Computed values

rhombohedral Zn3Cd2S2Se3 (R3m, No. 160) ((11-20) in-plane biaxial strain of -2%) was studied in GGA-PBEsol, where its theoretical band gap equals 0.69 eV. monoclinic Cm2BrCl5 (Pm, No. 6) was studied in HSE, where its theoretical band gap equals 5.25 eV. Within HSE, rhombohedral Rb2PtI6O18 (R-3, No. 148) is found to have a theoretical band gap of 4.07 eV. Within GGA-PBEsol, orthorhombic B4BiAsSb2 (Amm2, No. 38) ((001) in-plane biaxial strain of +1.6%, no out-of-plane cell relaxation) is found to have a theoretical band gap of 0.37 eV. Within HSE, NbIr (P4/mmm) (-1.6% biaxial strain in the (110) plane) is found to have a theoretical band gap of 0.00 eV. In experiments on unstrained NbIr (phase not stated), the band gap is 0 eV (a metal, no gap). orthorhombic CuPt5RuNi5 (Pmmm, No. 47) was studied in r²SCAN, where its theoretical band gap equals 0.00 eV. triclinic Fe2Ti3VP6O24 (P1, No. 1) was studied in HSE, where its theoretical band gap equals 1.58 eV. full-Heusler TaFe2Al (Fm-3m) (at 8 GPa) was studied in HSE, where its theoretical band gap equals 1.78 eV.